Computed values

| Crystal | Symmetry | Case | Functional | Result |
|---|---|---|---|---|
| LiCaYBr6 | P-31c | Br monovacancy (VBr), growth conditions giving the lowest defect formation energy | r2SCAN+rVV10 with HSE06 band edges | E_f(q = +1, E_F = E_VBM) -2.46 eV; E_f(q = 0, E_F = E_VBM) 1.58 eV; E_f(q = -1, E_F = E_VBM) 6.38 eV |
| 8H-zinc monosulfide | P63mc | substitutional N on the S site (NS), Wyckoff 2b, x = 1/3, y = 2/3, z = 0.22, at the chemical potential limit most favourable to the defect | r2SCAN with HSE06 band edges | E_f(q = -1, E_F = E_VBM) 3.18 eV |